DFT (r2SCAN) run on Zr5Al3 [P63/mcm] finished: net magnetization = 0.00 μB per atom